{"compound": "MgPtO3", "space_group": "#182", "method": "MACE-MPA-0 (machine-learned potential)", "cell volume (10 atoms) [Å³]": 117.0, "volume per atom [Å³]": 11.70}
{"compound": "VMo2TaO8", "space_group": "#156", "method": "r2SCAN+rVV10", "unit cell volume (Z = 1) [Å³]": 135.5}
{"compound": "RuSi3O8", "space_group": "Immm", "method": "DFT-PBEsol", "remark": "not the ground state", "volume of the unit cell [Å³]": 204.8, "number of atoms in the cell": 24}
{"compound": "melilite-type Ca2ZnSi2O7", "method": "RPBE", "unit cell volume (Z = 2) [Å³]": 327.6}
{"compound": "K2PdBrF3", "space_group": "#26", "method": "r2SCAN+rVV10", "unit cell volume [Å³]": 272.6, "number of atoms in the cell": 14}
{"compound": "SrTaNb2O6", "space_group": "#38", "method": "DFT (LDA)", "unit cell volume (Z = 2) [Å³]": 245.8}
{"compound": "Pb2SSe", "space_group": "#12", "method": "SevenNet-l3i5 (machine-learned potential)", "unit-cell volume [Å³]": 456.9, "number of formula units Z": 4, "volume per atom [Å³]": 28.56}
{"compound": "NbSi7C8", "space_group": "#156", "method": "DFT (LDA)", "unit-cell volume [Å³]": 170.3, "number of atoms in the cell": 16}
{"compound": "Co13Ni2", "space_group": "#2", "method": "DFT-r2SCAN", "volume of the unit cell (15 atoms) [Å³]": 164.2}
{"compound": "ZrAu4", "space_group": "#87", "method": "DFT-HSE06", "unit cell volume [Å³]": 179.6, "number of formula units Z": 2}
{"compound": "Cs2RbWF6", "space_group": "#225", "method": "DFT-r2SCAN", "volume of the conventional unit cell [Å³]": 827.3, "number of formula units Z": 4}
{"compound": "Mg2Cd3S5", "space_group": "Imm2", "method": "DFT-r2SCAN", "conventional cell volume [Å³]": 485.1, "number of formula units Z": 2}